formula & space group & case & functional & gadolinium isomer shift δ$_{IS}$ (rel. to source in SmPd$_{3}$ matrix) [mm/s] & Mössbauer quadrupole coupling of gadolinium [mm/s] & Gd-site V$_{zz}$ [×10²¹ V/m²] & Gd quadrupolar asymmetry parameter η$_{Q}$ \\
\hline
Gd$_{2}$CI$_{2}$ & P$\bar{3}$m1 & 155Gd Mössbauer spectroscopy & r2SCAN+rVV10 & 0.44 & 0.74 & 1.67 & 0.21 \\